First-principles data

BaSrCuSi2O7 in P2_1 by PBEsol -> unit cell volume 344.9 Å³, number of atoms in the cell 24
ilmenite-type ZnGeO3 by rigid-ion Morse (force field) -> unit cell volume (hexagonal axes) 291.8 Å³, number of formula units Z 6
Sr3Al3SiGeNbO14 in P3 by PBEsol -> cell volume V (Z = 1) 297.0 Å³, volume per atom 12.91 Å³
Tl4Au4Se2TeS in Imm2 by HSE06 -> cell volume 745.8 Å³, number of formula units Z 2, volume per atom 31.07 Å³
ordered CuI0.25Cl0.75 in P-43m by GFN1-xTB (tight binding) -> volume of the conventional unit cell 183.2 Å³, number of atoms in the cell 8
Li2IrGa in F-43m by PET-OMAD-S (machine-learned potential) -> volume of the conventional unit cell (Z = 4) 207.1 Å³, volume per atom 12.94 Å³
Cd4SnSe5 in I4/mmm by HSE06 -> volume of the unit cell (Z = 2) 475.4 Å³
L12 LuPd3 by PBEsol -> unit cell volume 64.98 Å³, number of atoms in the cell 4
CsBeBr3 in Cmc21 by PET-OMAD-S (machine-learned potential) -> cell volume V 663.7 Å³, number of formula units Z 4, volume per atom 33.19 Å³
VTaNb in I4mm by PBEsol -> unit cell volume (Z = 2) 96.41 Å³
PdAu2Sn4 in R-3m by SevenNet-0 (machine-learned potential) (remark: doubtful: it relaxed to a cell whose proportions differ from the given one's by over 8%) -> volume of the conventional unit cell (hexagonal axes) 502.5 Å³, number of atoms in the cell 21
Mg3AuGa3 in C2/m by r2SCAN -> cell volume 529.2 Å³, number of formula units Z 4